PBEsol run on hexagonal CdHfZn4 intermetallic in P6/mmm, No. 191 finished: lowest optical phonon at the zone centre (negative if imaginary) = 83.86 cm⁻¹, resistivity from phonons at 300 K (in the basal plane) = 13.56 μΩ cm, resistivity from phonons at 300 K (along c) = 9.695 μΩ cm, electron-phonon coupling constant λ = 0.314, electrons' mean free path at 300 K = 11.15 nm
r²SCAN+D3(BJ) run on HfZrSnSe6 in P312 finished: lowest optical phonon at the zone centre (negative if imaginary) = 43.26 cm⁻¹
r²SCAN+rVV10 run on monoclinic Pb3O4 (trilead tetraoxide) in P21/c, No. 14, keeping the Sn3O4 lattice finished: lowest optical phonon at the zone centre (negative if imaginary) = 58.39 cm⁻¹
r²SCAN run on orthorhombic lanthanum bismuth sulfide (La3Bi2S) in Immm, No. 71 finished: lowest optical phonon at the zone centre (negative if imaginary) = 53.87 cm⁻¹
PBEsol run on rhombohedral platinum sulfide (Pt3S8) in R-3, No. 148 finished: lowest optical phonon at the zone centre (negative if imaginary) = 69.85 cm⁻¹
r²SCAN run on tetragonal Sc2PN in P4/mmm, No. 123, at 3 gigapascals finished: lowest optical phonon at the zone centre (negative if imaginary) = -182.1 cm⁻¹
SevenNet-0 (machine-learned potential) run on hexagonal Hf6PtAl2 intermetallic in P-62m, No. 189, (11-20) plane strained biaxially by -3% finished: lowest optical phonon at the zone centre (negative if imaginary) = 45.88 cm⁻¹
rVV10 run on monoclinic niobium tungsten selenide (NbWSe4) in P2/m, No. 10 finished: lowest optical phonon at the zone centre (negative if imaginary) = -35.68 cm⁻¹
PBEsol run on rhombohedral sodium strontium lead bromide (Na2SrPbBr6) in R3, No. 146 finished: lowest optical phonon at the zone centre (negative if imaginary) = 40.49 cm⁻¹, mean electronic relative permittivity = 3.511, long-wavelength refractive index (mean over directions) = 1.874, birefringence (extraordinary less ordinary index) = -0.007
PET-MAD-S 1.6 (machine-learned potential) run on tetragonal Na2Mg2PBi in P4mm, No. 99 finished: lowest optical phonon at the zone centre (negative if imaginary) = 67.92 cm⁻¹
PET-MAD-S 1.6 (machine-learned potential) run on Ga7N5As2 in R3m finished: lowest optical phonon at the zone centre (negative if imaginary) = 33.51 cm⁻¹
SOGGA run on monoclinic potassium lithium hafnium selenide (K2Li2HfSe4) in C2/m, No. 12 finished: lowest optical phonon at the zone centre (negative if imaginary) = 59.29 cm⁻¹